{"compound": "wurtzite MgSe", "space_group": "P63mc", "measured": "MgSe (zinc blende, F-43m): band gap = 4.05 eV (300 K)", "method": "DD-RSH-CAM", "computed electronic band gap from the dielectric-dependent range-separated hybrid DD-RSH-CAM [eV]": 4.75}